Calculated properties

ScHfCoZn (P4mm), nonmagnetic calculation
functional: vdW-DF-cx
remark: doubtful: it includes the strain energy of another functional's geometry
total energy with respect to the ferromagnetically initialised solution: 3.38 meV per Co atom